Calculated properties

Sr24Hf6O35Se [P1] by r²SCAN => shear modulus 45 GPa, Young's modulus 117 GPa